DFT results

Q: What does r²SCAN give for Zr4Zn2O (C2/m)?
A: The spread of the superconducting gap over the Fermi surface in r2SCAN, with any correction for spin-orbit coupling is 47 %, the London penetration depth without defects in r2SCAN, with any correction for spin-orbit coupling is 73 nm, the coherence length without defects in r2SCAN, with any correction for spin-orbit coupling is 37 nm, the product of λ and the phonons' mean square energy in r2SCAN, with any correction for spin-orbit coupling is 275 meV², the logarithmic mean energy of the phonons that couple in r2SCAN, with any correction for spin-orbit coupling is 14.5 meV and the depairing current density without defects is 51 MA/cm².